Calculated properties

* rhombohedral MnHfF6 (R-3, #148): PET-OMat-S (machine-learned potential) lowest optical phonon at the zone centre (negative if imaginary) -29.25 cm⁻¹
* 2H-MoS2 (P63/mmc), Ag on Mo's site: DD-RSH-CAM transition level above valence band (0/-1) 0.59 eV, transition level below conduction band (0/-1) 0.88 eV, transition level above valence band (-1/-2) 1.17 eV, transition level below conduction band (-1/-2) 0.30 eV
* monoclinic titanium tetrafluoride (C2/c, #15): r2SCAN+rVV10 elastic constant (C11) 44.2 GPa, elastic constant (C12) 4.7 GPa, elastic constant (C13) 17.9 GPa, elastic constant (C22) 31.1 GPa, elastic constant (C23) 15.1 GPa, elastic constant (C33) 40.2 GPa
* Li8TeSe3O16 (P2): HSE (remark: doubtful: it includes the strain energy of another functional's geometry) energy of mixing from Li2TeO4 and Li2SeO4 in the P4122 structure 5.577 meV/atom
* monoclinic HgZn2Te3 (Cc, #9), Li_Hg center: DD-RSH-CAM transition level above valence band (0/-1) 0.03 eV, transition level below conduction band (0/-1) 1.76 eV
* double perovskite Ca2MnWO6, 300 K: r2SCAN+U frequency below which heat is carried (50%) 68 cm-1, frequency below which heat is carried (90%) 204 cm-1
* monoclinic Sr2Fe2P2N (C2/m, #12): r²SCAN largest spin moment within a sphere 2.63 μB
* corundum (aluminium oxide), Si_Al center: r2SCAN with HSE06 band edges unpaired electrons (charge +1) 0.00, unpaired electrons (charge 0) 1, unpaired electrons (charge -1) 0.00